Crystal & Space group & Case & Method & Remark & Result \\
\hline
Zn$_5$S$_2$SeTe$_2$ & C2/m & - & PET-OMat-S (machine-learned potential) & - & min. optical phonon freq. at Γ (imag. as negative) -54.43 cm-1 \\
MnLiCsTe$_2$ & I$\bar{4}$m2 & under biaxial strain of +1.6% in the (001) plane, other dimensions fixed & DFT-PBEsol & not the ground state & magnetization M 1.00 μB per atom \\